Calculated properties

Task: estimate the HSE06 hybrid DFT result for Be$_{2}$SeS (space group P6$_{3}$mc, No. 186).
Answer: unit cell volume 125.2 Å³ and number of formula units Z 2

Task: estimate the GGA-PBEsol result for Sc4PSb3 (space group Cmmm).
Answer: volume of the unit cell (16 atoms) 364.3 Å³